With r2SCAN+rVV10, we obtain for BaTi8S16 [P-3m1] an ε1 at 633 nm of 6.9 and an ε2 at 633 nm of 9.5.
Calculations on SrMg5In6 [Cmmm] with r2SCAN yield an ε1 at 633 nm of -23 and an ε2 at 633 nm of 16.